According to DFT (PBEsol), In4C2TeSe in R3m has a unit cell volume (hexagonal axes, 48 atoms) of 1113 Å³.